Cs2AmO4 (space group I4/mmm) | r2SCAN meta-GGA | m$_e$* (∥ ab) 2.8 m_0
n-decane (C$_{10}$H$_{22}$) | DFT-LDA | computed band gap 6.11 eV
TlHgIF2 (space group P21/m) | r2SCAN+rVV10 | ΔE$_{hull}$ 38 meV per atom | E$_{coh}$ 2.60 eV per atom | D$_{calc}$ 7.75 g cm⁻³ | E$_{form}$ (SOC) -1.293 eV per atom
CePmO$_2$Te (space group I4mm) | HSE06 hybrid DFT (remark: 4f levels left out) | computed smallest valence-to-conduction band separation at the same k-point 2.70 eV
Gd$_3$MgN (space group Pm$\bar{3}$m) | r2SCAN+rVV10 | computed band gap 0.00 eV
beta-Na2S2 (space group P63/mmc) | r2SCAN meta-GGA | G 16.8 GPa | Young's modulus 42.0 GPa | ν 0.25 | D$_{calc}$ 2.08 g cm⁻³ | bulk modulus 27.7 GPa | universal anisotropy index A^U 0.23 [experiment: density 2.05 g/cm³ (β, Li2O2 type)]
a-SiBAlON (25.9 at.% Si, 8.9 at.% B, 2.2 at.% Al, 52.3 at.% O and 10.7 at.% N) | r2SCAN+rVV10 (remark: a learned potential made the glass; the cells have voids) | longitudinal acoustic velocity 6.47 km s⁻¹ | transverse sound velocity v$_t$ 3.78 km s⁻¹
Hf2IrPt5 (space group Pbam) | r2SCAN meta-GGA | product of resistivity and electron mean free path along the least favourable axis 28.1 ×10⁻¹⁶ Ω m²
SrSb2S4 (space group Cc) | HSE06 hybrid DFT | computed band gap 2.29 eV
Ca$_2$RhCu (space group Amm2) | r2SCAN meta-GGA | optical dielectric constant (real part, 633 nm) -3.1 | ε$_2$ at 633 nm 15
Y$_2$ScCu$_4$Si$_4$ (space group Immm) | r2SCAN meta-GGA | interband contribution to ε$_2$ at 0.5 eV 36 | interband contribution to ε$_2$ at 0.75 eV 19 | interband contribution to ε$_2$ at 1 eV 17 | interband contribution to ε$_2$ at 1.25 eV 16 | interband contribution to ε$_2$ at 1.5 eV 21 | interband contribution to ε$_2$ at 2 eV 19
C$_{22}$H$_{12}$Cl$_2$N$_2$O (space group P$\bar{1}$) | r2SCAN+rVV10 | ΔE$_{hull}$ 320 meV per atom | E$_{coh}$ 5.45 eV per atom | D$_{calc}$ 1.53 g cm⁻³
Zr$_6$Os$_7$Al$_{16}$ (space group Fm$\bar{3}$m) | r2SCAN meta-GGA | formation enthalpy -0.64 eV per atom
Al$_2$Se$_3$ (space group Cc), electrons as charge carriers | HSE06 + spin-orbit coupling | max. power factor/τ (T = 300 K) 15 ×10¹⁰ W/(m K² s) | max. power factor/τ (T = 600 K) 38 ×10¹⁰ W/(m K² s) | max. power factor/τ (T = 900 K) 58 ×10¹⁰ W/(m K² s)
PdTe2 (space group P-3m1), at 300 K | r2SCAN+rVV10 (remark: metallic, and in good metals electrons carry most of the heat; the lattice part leaves out scattering by electrons, so may be too high) | r²SCAN Wiedemann-Franz electronic thermal conductivity κ$_{el}$ at 300 K 31 W/(m K) | lattice thermal conductivity κ$_L$ 7.0 W/(m K) | isotope-pure lattice thermal conductivity (LTC) 7.2 W/(m K) | phonon thermal conductivity for a grain size of 100 nm 5.3 W/(m K) | lattice component of thermal diffusivity 4.3 mm²/s | constant-volume volumetric heat capacity ρc_v 1.64 MJ/(m³ K) | heat-capacity-weighted anharmonic linewidth-to-frequency ratio in percent 0.92
SrPtSn (space group P$\bar{6}$2m) | r2SCAN meta-GGA | Pt 5d electron count per atom (filled states) 9.3 | barycentre of the filled part of the Pt 5d band referenced to the Fermi energy -3.10 eV | Sn 5s electron count per atom (filled states) 1.6 | barycentre of the filled part of the Sn 5s band referenced to the Fermi energy -7.38 eV | Sn 5p electron count per atom (filled states) 3.0 | barycentre of the filled part of the Sn 5p band referenced to the Fermi energy -2.79 eV